PBE+D3 predicts that ilmenite-type CoTiO₃ (remark: D3 may have made this false; in its own antiferromagnetic order) has a magnetic moment of 0.00 μB per formula unit.
HISS gives Mg₂RhCoSb₂ [Ibam, #72] a total magnetic moment of 1.54 μB per formula unit.
r²SCAN gives TiCrAs [P-62m, #189] a net moment per formula unit of 2.10 μB.
r²SCAN gives Mg₇Sn₈GeF₄₈ [R-3, #148] a total spin moment per formula unit of 0.00 μB.
r²SCAN predicts that KTi₃N₄ [R-3m, #166] has a magnetic moment of 0.00 μB/formula unit.
r²SCAN gives FeZn₂Cu [P4/mmm, #123] (remark: other calculations of this phase find no net moment) a magnetic moment of 2.63 μB/formula unit.
LDA gives CrCoFe6 [I4/mmm] (remark: doubtful; another spin order may be lower) a net moment of 12.82 μB/formula unit.
r2SCAN+SOC gives TiFe₂Zn [P4/mmm, #123] (remark: doubtful) a total spin moment of 3.08 μB/formula unit.
PW91 predicts that Mn₂Co₃Au₃ [P-4m2, #115] (remark: another spin order may be lower) has a net magnetisation of 11.88 μB per formula unit.
r²SCAN gives Cd₈Zn₃OsTe₁₂ [P1, #1] a total magnetic moment per formula unit of 0.00 μB.
r²SCAN gives Co2Ni2As3Te2 [R3m] a magnetic moment per formula unit of 0.00 μB.
r²SCAN gives YFe4Sb2 [P42/mnm] a total spin moment per formula unit of 10.56 μB.
PBE predicts that NaCuO₂ [C2/m, #12] has a net magnetic moment of 0.00 μB/formula unit.
r2SCAN+rVV10 predicts that GaCrGeS₅ [Cmc2₁, #36] has a total magnetic moment of 0.00 μB per formula unit.
r2SCAN+rVV10 predicts that NaCuSnTe₂ [Pnma, #62] has a total spin moment of 0.00 μB per formula unit.
r²SCAN gives Gd2S3-type Y₂O₃ [Pnma, #62] a total magnetic moment of 0.00 μB/formula unit.